Calculations on NaPTeO5 (space group P-1) with r2SCAN with the gap of HSE06, with independent particles yield a film extinction coefficient at 248 nm of 0.01 and a film n at 248 nm of 2.19.